| Compound | Space group | Theory | Result |
|---|---|---|---|
| Li2C2N2SeS | P1 | HSE | volume of the unit cell 177.7 Å³; number of formula units Z 1 |
| As4Se3SCl4 | Cm | SevenNet-0+D3(BJ) (machine-learned potential) | cell volume 575.7 Å³; number of atoms in the cell 24; volume per atom 23.99 Å³ |
| MgTa2Se4 | Pnnm | PET-MAD-S 1.6+D3(BJ) (machine-learned potential) | unit-cell volume (14 atoms) 282.4 Å³ |
| NaGa2 | Imma | r²SCAN | volume of the conventional unit cell (12 atoms) 243.2 Å³ |
| orthorhombic Cs₂CdSe₂ | Ibam, orthorhombic | r2SCAN+rVV10 | cell volume V (20 atoms) 758.0 Å³; volume per atom 37.90 Å³ |
| orthorhombic SeO₂ (selenium(IV) oxide) | Ima2, orthorhombic | GGA-PBEsol | conventional cell volume (Z = 8) 400.7 Å³; volume per atom 16.70 Å³ |
| hexagonal MgPd₃Au₃ | P6₃/m, hexagonal | EAM (force field) | unit cell volume (14 atoms) 230.0 Å³ |
| tetragonal CaCuRuSi₂ | I-4m2, tetragonal | MACE-MPA-0 (machine-learned potential) | cell volume 166.5 Å³; number of atoms in the cell 10 |
| orthorhombic BaZn₂Ga₅ | Immm, orthorhombic | GGA-PBEsol | conventional cell volume (16 atoms) 315.6 Å³; volume per atom 19.73 Å³ |
| BaCd18Zn17Se36 | I-42m | HSEsol | unit cell volume 3669 Å³; number of formula units Z 2 |
| tetragonal CdHg₂ZnS₄ | I-42m, tetragonal | Stillinger-Weber (force field) | cell volume V 378.8 Å³; number of formula units Z 2 |
| tetragonal Zr₂MoPd | P4/mmm, tetragonal | GGA-PBEsol | unit cell volume 71.96 Å³; number of formula units Z 1 |
| GaInP2 | Ima2 | PET-MAD-S 1.6 (machine-learned potential) | unit cell volume 733.3 Å³; number of atoms in the cell 32 |
| cubic IrCuAl | F-43m, cubic | MS2 | unit cell volume (12 atoms) 177.7 Å³ |
| tetragonal K₂SrTc₂O₅F₂ | I4/mmm, tetragonal | HSE | conventional cell volume 331.7 Å³; number of atoms in the cell 24; volume per atom 13.82 Å³ |
| C15 ZrZn2 | Fd-3m | mBEEF | cell volume V (Z = 8) 399.0 Å³; volume per atom 16.63 Å³ |
| cubic Pd₇Hg | Fm-3m, cubic | PET-MAD-S 1.6 (machine-learned potential) | unit cell volume 496.5 Å³; number of atoms in the cell 32 |
| trigonal Sc₂TiN₃ | P-3m1, trigonal | r²SCAN | volume of the unit cell 63.78 Å³; number of atoms in the cell 6 |
| orthorhombic Sb₂Te₃ (antimony tritelluride) | Immm, orthorhombic | PBE+D3(BJ) | cell volume (20 atoms) 610.7 Å³ |
| WRu2Co | P4/mmm | MS2 | unit cell volume 51.77 Å³; number of atoms in the cell 4 |
| orthorhombic RhB (rhodium monoboride) | Immm, orthorhombic | GGA-PBEsol | conventional cell volume 84.01 Å³; number of atoms in the cell 8; volume per atom 10.50 Å³ |
| Sc7Ta2Al7 | Fmm2 | r²SCAN | volume of the unit cell 19510 Å³; number of formula units Z 64 |
| MgYFe4 | F-43m | r2SCAN+rVV10 | cell volume V 372.8 Å³; number of atoms in the cell 24 |
| rhombohedral LaCuSbCl | R3m, rhombohedral | revPBE | conventional cell volume (hexagonal axes) 477.5 Å³; number of formula units Z 3; volume per atom 39.79 Å³ |